Simulation summary

With r2SCAN+U and HSE06, we obtain for CdMn₂O₄ [I4₁/amd] a low-frequency dielectric constant of 11.4.